Crystal  Space group  Method  Remark  Net magnetic moment [μB per formula unit]
Pb2CrWO6  Fm-3m  TASK  another spin order may be lower  2.11
Rb3LaIrO6  R-3c  DFT (PBEsol)  -  0.00
cubic CuV<sub>2</sub>O<sub>4</sub>  Fd-3m, no. 227  r2SCAN+rVV10  not the ground state  3.00
Ti8VReOs2B12  Pmmm  DFT (PBEsol)  -  0.00
hexagonal YbAgSb  P6<sub>3</sub>mc, no. 186  DFT (r2SCAN)  -  0.00
monoclinic FeRu<sub>2</sub>Ni<sub>2</sub>Cu  C2, no. 5  v2-sregTM  not the ground state  2.44
rhombohedral S3 Se1 V1 W1  R3m, #160  r2SCAN+D3(BJ)  another spin order may be lower  0.94
monoclinic Rb<sub>2</sub>KTaOS<sub>3</sub>  Cm, no. 8  DFT-LDA  -  0.00
rhombohedral TaRu<sub>2</sub>CrN<sub>4</sub>  R3m, no. 160  DFT (PBEsol)  another spin order may be lower  2.92
orthorhombic Ba<sub>2</sub>HgBi<sub>2</sub>  Ibam, no. 72  DFT (PBE)  -  0.00
Th7Rh3  P63mc  RPBE  -  0.00
hexagonal ZrVS<sub>2</sub>  P6<sub>3</sub>/mmc, no. 194  DFT (r2SCAN)  -  0.00